Simulation summary

With PET-OMAD-S (machine-learned potential), we obtain for VNiF [R3m] a unit cell volume (hexagonal axes, 9 atoms) of 97.93 Å³.